Formula	Symmetry	Case	Theory	Result
BiSe2	C2/m, no. 12	P(Se) center, site 4i at 0.39 0 0.93, in the growth that favours it most	r2SCAN+rVV10 with HSE06 band edges	defect formation energy E^f for a mid-gap Fermi level 1.48 eV
BaSnTe2	P21/c, no. 14	-	r2SCAN+rVV10	stiffness coefficient c44 8.4 GPa; stiffness coefficient c55 6.3 GPa; stiffness coefficient c66 11.4 GPa; stiffness coefficient c15 -2.6 GPa; stiffness coefficient c25 -0.4 GPa; stiffness coefficient c35 -12.2 GPa
Ca5Ga2Si	I4/mcm	-	DFT-r2SCAN	Ga–Ga nearest-neighbor distance 2.44 Å; nearest-neighbour Ca–Ga distance 3.14 Å; nearest-neighbour Ca–Si distance 3.27 Å
Ba2MgP2	Ibam, no. 72	-	r2SCAN+rVV10	m_e* 0.38 m_0